DFT results

When LiHgCdF6 (space group P312) is calculated with r2SCAN, the unit-cell volume (Z = 1) is 120.4 Å³. We ran r2SCAN on Na6Si2O7 (space group P1) and found that its cell volume V is 191.0 Å³ and its number of atoms in the cell is 15. We ran r2SCAN+rVV10 on tetragonal Zr4NiRu intermetallic (space group I422) and found that its conventional cell volume (12 atoms) is 229.2 Å³. When rhombohedral Ca4Pt2Pd intermetallic (space group R-3m) is calculated with PBEsol, the unit-cell volume (hexagonal axes) is 488.1 Å³, the number of atoms in the cell is 21 and the volume per atom is 23.24 Å³.